vacancy-ordered double perovskite rubidium hexachlorotitanate was studied in an optimally tuned hybrid (PBE-based), where its tuned amount of Fock exchange in the short range equals 41.0 % and its spatial spread of the Wannier orbital on which the hybrid functional is tuned equals 5.95 Å². BaMg2F6 (Pnma) was studied in an optimally tuned hybrid (PBE-based), where its tuned amount of Fock exchange in the short range equals 46.7 % and its spatial spread of the Wannier orbital on which the hybrid functional is tuned equals 0.59 Å².